First-principles data

## Ga7InN8 [Cm]
r²SCAN results
remark: signs depend on the cell's orientation
piezoelectric stress coefficient (e11): 0.80 C/m²
piezoelectric stress coefficient (e12): -0.44 C/m²
piezoelectric stress coefficient (e13): -0.43 C/m²
piezoelectric stress coefficient (e15): 0.01 C/m²
piezoelectric stress coefficient (e24): 0.16 C/m²
piezoelectric stress coefficient (e26): -0.30 C/m²